## IrPt2Ge4 (#12)
r²SCAN results
intraband plasma frequency: 3.70 eV
Fermi velocity v_F (rms): 6.31 ×10⁵ m/s
ρλ: 24.0 ×10⁻¹⁶ Ω m²
minimum plasma energy ħω_p: 2.25 eV
ħω_p (max): 4.83 eV
ρλ along the most favorable axis: 14.7 ×10⁻¹⁶ Ω m²

## La6Pd13Cd4 (#229)
r²SCAN results
intraband plasma frequency: 2.65 eV
Fermi velocity v_F (rms): 4.30 ×10⁵ m/s
ρλ: 31.0 ×10⁻¹⁶ Ω m²